Calculated properties

normal spinel ZnFe2O4 was studied in DFT (PBE) (remark: the highest of several), where its longitudinal optical phonon frequency at the Γ point equals 485 cm⁻¹.
Within r2SCAN meta-GGA, Au2CuIn (space group I-4m2) is found to have a CIE L* of 87, a colour parameter a* of 2, a CIE b* of 4 and a chroma (C*ab) of 5.
Ni2AuZn8 (space group C2/m) was studied in r2SCAN meta-GGA, where its principal component of the electric field gradient at the nickel site equals -1.29 ×10²¹ V/m², its quadrupole asymmetry parameter for nickel equals 0.37, its size of the Ni NMR quadrupolar coupling CQ equals 5.07 MHz and its position of the highest-frequency peak in the nickel NQR spectrum equals 2.59 MHz.
Within r²SCAN with spin–orbit coupling, conduction electrons in TlC4O2F2 (space group P-1) is found to have a 900 K Seebeck coefficient when doped to 1e+18 carriers per cubic centimeter of -651 uV/K, a 900 K Seebeck coefficient when doped to 1e+19 carriers per cubic centimeter of -453 uV/K, a 900 K Seebeck coefficient when doped to 1e+20 carriers per cubic centimeter of -257 uV/K and a 900 K Seebeck coefficient when doped to 1e+21 carriers per cubic centimeter of -73 uV/K.
SrRuOsP2 (space group I-4m2) was studied in r2SCAN meta-GGA, where its calculated band-gap energy equals 0.00 eV.
Within DFT (PBEsol), Pa4TiMo (space group P6/mmm) is found to have a mean atomic volume of 20.2 Å^3/atom.
Electrons in Ca3AlAs3 (space group Pnma) was studied in HSE06 with spin–orbit coupling, where its 600 K Seebeck coefficient when doped to 1e+18 carriers per cubic centimeter equals -499 uV/K, its 600 K Seebeck coefficient when doped to 1e+19 carriers per cubic centimeter equals -303 uV/K and its 600 K Seebeck coefficient when doped to 1e+20 carriers per cubic centimeter equals -127 uV/K.
TiAl(101) in contact with orthorhombic perovskite-type LaScO3(100) was studied in r²SCAN+rVV10 (remark: this method failed a lab check: a work of adhesion's change between two substrates), where its work of separation W_sep equals 1.74 J m⁻², its min(W_sep, 2γ_metal) equals 1.74 J m⁻² and its θc equals 99 °.
Within r²SCAN+rVV10, TaNi2Te2 (space group Pnma) is found to have a shear modulus G of 28.2 GPa, a Young's modulus E of 72.0 GPa, a Poisson's ratio (μ) of 0.28, a mass per unit volume of 9.30 g/cm3, an incompressibility K of 40.0 GPa and a universal elastic anisotropy (AU) of 3.8.
Within r2SCAN meta-GGA, a Heusler Pd2ZrAl(110) slab (space group Fm-3m) is found to have an E_surf of 1.50 J m⁻².
Within r2SCAN meta-GGA, AgBiVO5 (space group P-1) is found to have an elastic constant C45 of 12.0 GPa, an elastic constant C46 of 3.3 GPa and an elastic constant C56 of 3.7 GPa.
GaN with an a-Lu0.9Ga0.1O1.5 overlayer was studied in r²SCAN with hybrid band edges (remark: a learned potential made the glass), where its valence-band offset ΔEv (barrier for holes) equals 1.337 eV.
Ir2Pt (space group Immm) was studied in SevenNet-l3i5 (machine-learned potential), where its minimum optical phonon frequency ω_min at the Γ point (imaginary modes negative) equals 94.08 cm⁻¹.
HgB4O6F2 (space group P-1) was studied in r²SCAN shifted to the HSE06 gap, where its long-wavelength limit of the optical refractive index n∞ equals 1.61, its ion-clamped dielectric constant equals 2.59, its index of refraction at 589 nm equals 1.63, its double refraction at long wavelengths equals 0.156, its birefringence Δn at 589 nm equals 0.170 and its V-number equals 51.
Within r2SCAN meta-GGA, Sr2Ag3Ge (space group Pmm2) is found to have a real part of the dielectric constant at a wavelength of 633 nm of 0.98 and an Im(ε) at 633 nm of 15.
Within r2SCAN meta-GGA, Rb2PtSe2 (space group Immm) ((100) plane strained biaxially by +3.6%) is found to have a unit cell dimension a of 3.756 Å, a cell length b of 7.915 Å, a lattice parameter c of 10.54 Å, a mass per unit volume of 5.552 g/cm3, an average distance from each atom to its closest neighbor of 2.926 Å and a shortest Pt–neighbor distance in the first coordination shell of 2.498 Å.